Simulation summary

## La6PtSe3S2 [C2/m]
hybrid DFT (HSE06) results
calculated E_gap: 0.00 eV

## LaPd2O4 [I41/a], neutral La-on-Pd antisite, 28-atom cell, from the pure elements
vdW-DF-C09 results
remark: doubtful: it includes the strain energy of another functional's geometry
formation energy: -6.13 eV

## cubic CaS(100) on tetragonal TmOI(001), lattice match 2
r²SCAN+rVV10 results
ideal work of separation (W_sep): 0.237 J m-2
smallest cross-interface atomic separation: 3.71 Å
interfacial dipole energy: 0.223 eV

## Y10RuAl3 [P63/mmc, hexagonal]
DFT (r2SCAN) results
DOS at the Fermi level: 0.76 per eV per atom

## Th4N2Bi2SO [C222, orthorhombic]
DFT (r2SCAN) results
ΔH_f: -1.91 eV per atom

## CoIr [P4/mmm, tetragonal]
DFT (r2SCAN) results
mean imaginary part of the interband dielectric function from 800 to 2500 nm: 91

## SrCuO2 [Cmcm, orthorhombic], Sr 3d5/2 core-level photoemission
hybrid DFT (HSE06) results
electron binding energy with the valence band edge E_v taken as zero: 130.07 eV

## Y3Zr2N4 [P-3m1, trigonal], neutral antisite Zr on the Y sublattice (Zr_Y) (6-fold site), 36-atom supercell
DFT (r2SCAN) results
average nearest-neighbor outward relaxation at the defect site: -0.093 Å
largest displacement of a host atom: 0.094 Å